{"compound": "Sn₂PtS₆", "space_group": "R3̄", "system": "isolated sheet, 1-layer slab", "method": "r2SCAN+D3(BJ)", "cleavage energy [J/m²]": 0.31}
{"compound": "ordered GeSe₀.₅Te₀.₅", "space_group": "Pmc2₁", "system": "isolated sheet, thickness of 2 layers", "method": "rev-vdW-DF2", "remark": "doubtful: the cells may differ in a second way, such as a distortion that only some of them made, so their differences needn't come from the stated change", "cleavage energy [J/m²]": 0.46}
{"compound": "PtS₂", "space_group": "P6₃mc", "system": "isolated sheet, 1-layer slab", "method": "r2SCAN+D3(BJ)", "cleavage energy [J/m²]": 0.41}
{"compound": "AgHS", "space_group": "Aem2", "system": "sheet, 1 layer", "method": "HSE06+D3", "cleavage energy [J/m²]": 0.33}
{"compound": "Si₂Te₂I", "space_group": "P1̄", "system": "isolated sheet, thickness of 2 layers", "method": "rVV10", "cleavage energy [J/m²]": 0.27}
{"compound": "Cu₂Sb₂Se₅", "space_group": "C2/m", "system": "isolated sheet, thickness of 2 layers", "method": "r2SCAN+D3(BJ)", "cleavage energy [J/m²]": 0.39}
{"compound": "In₂Sb₂S₃Te₃", "space_group": "Pm", "system": "isolated sheet, 1-layer slab", "method": "r2SCAN+D3(BJ)", "cleavage energy [J/m²]": 0.33}
{"compound": "UO₂F₂", "space_group": "R3̄m", "system": "isolated sheet, thickness of 4 layers", "method": "rVV10", "cleavage energy [J/m²]": 0.26}
{"compound": "CoSe₂", "space_group": "P3̄m1", "system": "isolated sheet, thickness of 3 layers", "method": "r2SCAN+rVV10", "cleavage energy [J/m²]": 0.69}
{"compound": "Ni₅AsTe₂", "space_group": "I4/mmm", "system": "isolated sheet, 1-layer slab", "method": "r2SCAN+rVV10", "cleavage energy [J/m²]": 0.48}
{"compound": "CaS₂O₆", "space_group": "R3", "system": "isolated sheet, 1-layer slab", "method": "rVV10", "cleavage energy [J/m²]": 0.15}
{"compound": "Hf2ZrS3Se3", "space_group": "P31m", "system": "sheet, 3 layers", "method": "rVV10", "cleavage energy [J/m²]": 0.40}
{"compound": "GaAlSeS", "space_group": "P3m1", "system": "isolated sheet, thickness of 4 layers", "method": "DFT (LDA)", "cleavage energy [J/m²]": 0.17}
{"compound": "tungstenite (WS₂)", "space_group": "P6₃/mmc", "system": "isolated sheet, thickness of 4 layers", "method": "rev-vdW-DF2", "cleavage energy [J/m²]": 0.39}
{"compound": "Ge₂SnF₈", "space_group": "C2/m", "system": "isolated sheet, 1-layer slab", "method": "rVV10", "cleavage energy [J/m²]": 0.28}
{"compound": "α-Bi₂Te₃", "system": "isolated sheet, thickness of 3 layers", "method": "SevenNet-0+D3(BJ) (machine-learned potential)", "cleavage energy [J/m²]": 0.42}